First-principles data

formula; symmetry; theory; remark; result
In₅Ga₃; C2/m; LDA; -; "unit-cell volume 356.9 Å³; number of atoms in the cell 16"
MgGeSi₂O₆; R3; MACE-MPA-0 (machine-learned potential); doubtful: it relaxed to a cell whose proportions differ from the given one's by over 8%; volume of the unit cell (hexagonal axes, Z = 3) 360.5 Å³
FePSe3; R-3; PBE+D3(BJ); doubtful; "conventional cell volume (hexagonal axes) 560.3 Å³; number of atoms in the cell 30"
MgZr₈Al₂Pb₃SnN₄; Pm; r2SCAN; -; "unit-cell volume 362.9 Å³; number of formula units Z 1"
Ca₄TeSe₃; R3̄m; r2SCAN; -; "unit cell volume (hexagonal axes) 663.1 Å³; number of formula units Z 3"
HfZrSiGe; P2₁/m; r2SCAN; -; "unit cell volume 142.3 Å³; number of formula units Z 2"
Nb4B2SnS; P-6m2; MACE-MPA-0 (machine-learned potential); -; "cell volume V 120.6 Å³; number of formula units Z 1"
SrAuSnF7; Ima2; r2SCAN; -; volume of the conventional unit cell (Z = 12) 1810 Å³
Pb4SeTe2S; Cmmm; r2SCAN; -; volume of the unit cell (16 atoms) 507.3 Å³
CrGe₂O₆; I4₁md; r2SCAN+U; -; unit cell volume (72 atoms) 674.6 Å³
Cd2TiO4; P4322; HSE06; -; "conventional cell volume (Z = 4) 364.0 Å³; volume per atom 13.00 Å³"
Na₂Li₂V₄Se₅S₃; Cm; HSE06; -; "unit-cell volume 532.1 Å³; number of formula units Z 2"
GeSiO₄; Cmmm; rigid-ion Morse (force field); -; "volume of the unit cell 106.4 Å³; number of formula units Z 2"
Ge₅Si₁₀C; P3m1; r2SCAN; -; conventional cell volume (Z = 1) 315.4 Å³
BaSrRu₄Ge₂AsP; Amm2; PBEsol; -; "volume of the conventional unit cell 382.0 Å³; number of atoms in the cell 20; volume per atom 19.10 Å³"
CsRbLiRhBr₆; P3m1; WC; -; unit cell volume (10 atoms) 303.6 Å³
Cd4STeSe2; Pm; LDA; -; "volume of the unit cell 222.3 Å³; number of formula units Z 1; volume per atom 27.79 Å³"
Li8Pd9Pb3; R-3m; r2SCAN; -; volume of the conventional unit cell (hexagonal axes, Z = 3) 955.8 Å³
In4NSb3; Amm2; HSE12+SOC; -; "cell volume 464.0 Å³; number of formula units Z 2"
Cd3Ga2Se6; R3; r2SCAN+rVV10; -; unit-cell volume (hexagonal axes, 33 atoms) 895.0 Å³
SiGe; P3m1; r2SCAN; -; unit cell volume (6 atoms) 128.9 Å³
CoCrO4·H2O; C2/c; r2SCAN+U; -; cell volume (36 atoms) 389.2 Å³
Ta₁₁NbCr₄; Pm3̄m; PBEsol; -; "volume of the unit cell 255.9 Å³; number of formula units Z 1"
Mg₂Zn₃Se₄Te; R3m; PBEsol; -; "unit-cell volume (hexagonal axes) 750.2 Å³; number of formula units Z 3"
Ni₆MgAlC₂; P4/mmm; PBE; -; "unit cell volume 109.3 Å³; number of formula units Z 1"
Mo2RhPt; Pmmm; PBEsol; -; "unit cell volume 58.29 Å³; number of atoms in the cell 4; volume per atom 14.57 Å³"
InGa₃As₄; Pm; PET-OMAD-S (machine-learned potential); -; "unit-cell volume 192.4 Å³; number of formula units Z 1"
tetragonal bismuth oxide iodide; -; HSE06+D3; -; cell volume V (6 atoms) 139.2 Å³
L11 PtAg; -; AM05; -; "cell volume (hexagonal axes) 93.12 Å³; number of formula units Z 3"
β-K2SO4-type thallium(I) selenate; -; optB88-vdW; -; "conventional cell volume (Z = 4) 529.5 Å³; volume per atom 18.91 Å³"
ZrPtSi; P4₂22; PBEsol; -; "cell volume V 227.9 Å³; number of formula units Z 4"
YbZrWO₆; P4mm; PET-OMat-S (machine-learned potential); -; "conventional cell volume 127.6 Å³; number of atoms in the cell 9"